At the PBEsol level, In<sub>6</sub>BAs<sub>7</sub> [R3m, rhombohedral] shows a volume of the unit cell (hexagonal axes) of 1099 Å³ and a number of formula units Z of 3.

According to PBEsol+D3(BJ), alpha-CdUO<sub>4</sub> has a unit-cell volume (hexagonal axes, Z = 3) of 219.5 Å³ and a volume per atom of 12.19 Å³.

According to r2SCAN, In<sub>2</sub>Ag [P4/nmm, tetragonal] has a unit cell volume (6 atoms) of 136.7 Å³ and a volume per atom of 22.79 Å³.

At the r2SCAN level, Na2Be2O3 [P21/c] shows a cell volume V (14 atoms) of 124.8 Å³ and a volume per atom of 8.911 Å³.